Computed values

According to LDA, Sc$_2$GaAlO$_6$ (Cm) has a unit-cell volume of 212.3 Å³, a number of formula units Z of 2 and a volume per atom of 10.62 Å³.

According to SevenNet-l3i5 (machine-learned potential), Dy2ScInO (P4/mmm) has a unit-cell volume (Z = 1) of 103.9 Å³.